First-principles data

* monoclinic La2N2Se (C2/c, No. 15), conduction-band electrons: r2SCAN with spin–orbit coupling (remark: The undoped crystal's own electrons and holes change the coefficient by 10 μV/K or more up to 10¹⁹ per cm³ at 900 K, and the second set's often at heavier doping and lower temperature too. Those values hang on the gap, and on giving electrons and holes the same relaxation time. r2SCAN usually makes a gap too narrow. HSE06 gives these bands a gap of 1.28 eV) thermopower S with 1e+18 carriers/cm³ at 300 K -427 μV K⁻¹, thermopower S with 1e+19 carriers/cm³ at 300 K -242 μV K⁻¹, thermopower S with 1e+20 carriers/cm³ at 300 K -145 μV K⁻¹, thermopower S with 1e+21 carriers/cm³ at 300 K -89 μV K⁻¹